Computed values

Within r²SCAN, a (112)-oriented surface of tetragonal MgHfPt₆ (space group P4/mmm, tetragonal) (outermost layer MgHfPt₆, subsurface MgHfPt₆) is found to have a displacement of surface magnesium atoms away from the middle of the slab of 0.11 angstrom and a displacement of surface hafnium atoms away from the middle of the slab of -0.06 angstrom. A (110)-oriented surface of tetragonal Zn₂OSe (space group I-42d, tetragonal) (outermost layer Zn, subsurface OSe) was studied in r²SCAN, where its displacement of surface zinc atoms away from the middle of the slab equals -0.46 angstrom.